We ran r2SCAN meta-GGA on yttrium nickel germanide (YNiGe) (Pnma) and found that its net magnetic moment is 0.00 μB/formula unit.